Calculated properties

Crystal & Space group & Case & Functional & Remark & Result \\
\hline
LiAuF6 & R-3 & - & DFT-r2SCAN & - & shear modulus μ 18.4 GPa; Young's modulus (Y) 44.5 GPa; Poisson's ratio ν 0.21; density ρ 5.45 g/cm^3; bulk modulus (K) 24.5 GPa; universal anisotropy index A^U 1.1 \\
Cu$_2$GaInTe$_4$ & I$\bar{4}$ & p-type conduction & r²SCAN with spin–orbit coupling & The undoped crystal's own electrons and holes change the coefficient by 10 μV/K or more up to 10¹⁸ per cm³ at 600 K and up to 10¹⁹ at 900 K, and the second set's often at heavier doping and lower temperature too. Those values, of which some even have their sign reversed, hang on the gap, and on giving electrons and holes the same relaxation time. r2SCAN usually makes a gap too narrow. HSE06 gives these bands a gap of 1.00 eV & S (300 K, doping 1e+18 cm⁻³) 439 uV/K; S (300 K, doping 1e+19 cm⁻³) 248 uV/K; S (300 K, doping 1e+20 cm⁻³) 93 uV/K; S (300 K, doping 1e+21 cm⁻³) 34 uV/K \\
CoNb & R$\bar{3}$m & - & DFT-r2SCAN & - & 4d orbital population per Nb atom (occupied states) 4.3; Nb 4d-band center vs. E$_F$ (occupied states) -2.32 eV; 3d orbital population per Co atom (occupied states) 7.7; Co 3d-band center vs. E$_F$ (occupied states) -2.40 eV \\
AlCdLa$_3$S$_7$ & P6$_3$ & - & DFT-r2SCAN & - & electric field gradient V$_{zz}$ at La 8.70 ×10²¹ V/m²; La-site field-gradient asymmetry parameter 0.92; La NQCC (absolute value) 43.3 MHz; highest ν$_{NQR}$(La) 8.44 MHz; electric field gradient V$_{zz}$ at Cd 1.26 ×10²¹ V/m²; Cd-site field-gradient asymmetry parameter 0.00 \\
quartz-type germanium oxide & - & Hf–Al defect pair ($\mathrm{Hf_{Ge}}$–$\mathrm{Al_{Ge}}$) & DFT-HSE06 & shallow levels aren't counted & min. stable charge state -1 e \\
AgCuSe$_4$SiZn & I$\bar{4}$ & under biaxial strain of -1% in the (100) plane & HSE12 & - & min. optical phonon freq. at Γ (imag. as negative) 51.65 cm^-1 \\
Cd$_2$MgO$_3$SZn & Pm & uniaxially strained by +1.6% along [010] & DFT-r2SCAN & - & min. optical phonon freq. at Γ (imag. as negative) 65.20 cm^-1 \\
Ti2Fe5SiB2 & P4/mbm & - & DFT-r2SCAN & - & Fermi-level DOS projected onto Ti 3d orbitals (per eV per Ti atom) 0.18; Fermi-level DOS projected onto Fe 3d orbitals (per eV per Fe atom) 0.49; Fermi-level DOS projected onto Si 3p orbitals (per eV per Si atom) 0.040; Fermi-level DOS projected onto B 2p orbitals (per eV per B atom) 0.050 \\
norrishite (KLiMn$_2$O$_{12}$Si$_4$) & - & - & r²SCAN+U shifted to the HSE06 gap & - & photon energy at which the direct absorption coefficient reaches 1 μm⁻¹ 4.34 eV; calculated offset of the absorption onset above the band gap 0.04 eV; photon energy at which the direct absorption coefficient reaches 10 μm⁻¹ 5.85 eV; absorption coefficient at 589 nm from direct transitions 0.00 per μm; theoretical maximum power conversion efficiency of a 0.5 μm thick solar cell from direct absorption 0.0 % \\
Bi$_3$Ca$_2$In & C2/c & - & r²SCAN+rVV10 & - & 5s orbital population per In atom (occupied states) 1.5; In 5s-band center vs. E$_F$ (occupied states) -4.74 eV; 5p orbital population per In atom (occupied states) 1.8; 6s orbital population per Bi atom (occupied states) 1.8; Bi 6s-band center vs. E$_F$ (occupied states) -10.76 eV; 6p orbital population per Bi atom (occupied states) 3.8 \\
CoRh$_3$Ti$_4$ & P4/mmm & - & DFT-r2SCAN & - & resistivity–mean free path product along the worst axis 18.3 ×10⁻¹⁶ Ω m²; charge-current spin polarization P$_j$ 7 % \\
Cs2KLiSe2 & Ibam & - & r²SCAN+rVV10 & - & E(VB) − E(VB−1) 0.00 eV \\
C$_{13}$H$_{14}$BN$_3$O & P1 & - & r²SCAN+rVV10 & - & 2p orbital population per C atom (occupied states) 2.8; occupied C 2p band centre relative to the VBM -3.93 eV; 1s orbital population per H atom (occupied states) 0.7; occupied H 1s band centre relative to the VBM -4.91 eV; 2p orbital population per B atom (occupied states) 1.8; occupied B 2p band centre relative to the VBM -5.81 eV \\
Br$_5$Ca$_2$Fr$_3$I$_2$ & I4/mmm & - & r²SCAN+rVV10 shifted to the HSE06 gap & - & photon energy at which the direct absorption coefficient reaches 1 μm⁻¹ 5.17 eV; calculated offset of the absorption onset above the band gap 0.08 eV; photon energy at which the direct absorption coefficient reaches 10 μm⁻¹ 5.70 eV; absorption coefficient at 589 nm from direct transitions 0.00 per μm; theoretical maximum power conversion efficiency of a 0.5 μm thick solar cell from direct absorption 0.0 % \\
Ag$_2$Ga$_3$Sr & Cmcm & - & DFT-r2SCAN & - & formation energy per atom -0.27 eV/atom \\
Tl2Au2P2Se6 & C2/m & - & r²SCAN+rVV10 & - & one-dimensional rms displacement of Tl atoms at 0 K 0.052 Å; one-dimensional rms displacement of Au atoms at 0 K 0.043 Å; one-dimensional rms displacement of P atoms at 0 K 0.048 Å; one-dimensional rms displacement of Se atoms at 0 K 0.052 Å \\
Hg$_2$MgS$_3$ & Cc & - & DFT-r2SCAN & - & electron effective mass m* 0.14 m_e \\
cubic InAs(100)/orthorhombic BaTiO$_3$(100) & - & - & r²SCAN+rVV10 with HSE06 band edges & - & valence band discontinuity ΔE$_v$ (positive if higher in the film) 3.09 eV \\
ordered GeSe$_{0.25}$S$_{0.75}$ & P$\bar{1}$ & - & DFT-r2SCAN & - & formation energy per atom -0.24 eV/atom \\
MgMoNiO$_9$P$_2$ & Pnma & - & r²SCAN+U & - & formation energy relative to the convex hull 67 meV atom⁻¹; density ρ 3.83 g/cm^3 \\
orthorhombic Pd$_3$Te$_2$(010)/monoclinic Y$_2$MoO$_6$(100) interface & - & - & r²SCAN+rVV10 & - & minimum distance across the interface d$_{min}$ 2.25 Å; interface dipole barrier 0.18 eV \\
RuSb & Pnma & under biaxial strain of +0.8% in the (010) plane & DFT-r2SCAN & - & longest center-to-vertex distance in the Sb coordination polyhedron 2.732 Å; perpendicular strain ε$_⊥$ along the (010) normal -1.324 % \\
vanadium aluminium carbide MAX phase & - & - & B3LYP & - & volume per atom 11.9 Å3/atom \\
Cs$_2$I$_5$Sb & I4mm & - & r²SCAN+rVV10 & - & avg. Bader vol. (Cs) 41.2 Å3; avg. Bader vol. (Sb) 26.9 Å3; avg. Bader vol. (I) 51.7 Å3 \\